* GaAs in #136: HSE06 hybrid DFT calculated band gap 1.36 eV; vs measured: GaAs (phase not stated): band gap 1.42 eV (crystalline material)
* Sr4GeAs4 in #218: HSE06 hybrid DFT calculated band gap 1.41 eV